First-principles data

We ran r2SCAN on Ba6Bi2O11 [P1] and found that its energy to give off O2 is 3.14 eV per molecule and its mass that the first step gives off as O2 is 2.3 %.